| Formula | Space group | Case | measured | Theory | Remark | Result |
|---|---|---|---|---|---|---|
| Er3Fe2Si3 | Cmcm | (041) surface, no spin | - | DFT-PBEsol | - | surface energy 1.53 J/m² |
| Zn4Ga2Al | R-3m, No. 166 | - | - | DFT (r2SCAN) | - | mean Bader basin volume (Zn) 15.7 Å³; mean Bader basin volume (Ga) 17.2 Å³; mean Bader basin volume (Al) 14.1 Å³ |
| YAuC2 | Amm2 | - | - | hybrid DFT (HSE06) | doubtful: it includes the strain energy of another functional's geometry | formation energy 0.27 eV per atom |
| CaCdZnTe2Se | C2, No. 5 | - | - | DFT (r2SCAN) | - | mean distance from the Ca site to its 4 nearest neighbours 2.974 Å |
| Ge3N4 | I-43d, No. 220 | - | Ge3N4 (phase not stated): static permittivity = 6.5 (film) | DFT (r2SCAN) | - | static dielectric constant 11.1 |
| ScAlTa2O8 | Cmmm, No. 65 | - | - | PBEsol0 | - | computed band gap 4.70 eV |
| CdC7H2O6·3H2O | P1, No. 1 | p-type carriers | - | r2SCAN + SOC | - | highest power factor over relaxation time (300 K) 8.6 ×10¹⁰ W/(m K² s); highest power factor over relaxation time (600 K) 9.1 ×10¹⁰ W/(m K² s); highest power factor over relaxation time (900 K) 9.0 ×10¹⁰ W/(m K² s) |
| Li2MgGeO4 | Pmn21, No. 31 | at 300 K | - | DFT (r2SCAN) | - | cubic forces at classical thermal displacements percent of harmonic 18; four phonon percent of heat carrying phonons scattering 4; tunnelling percent of conductivity 2 |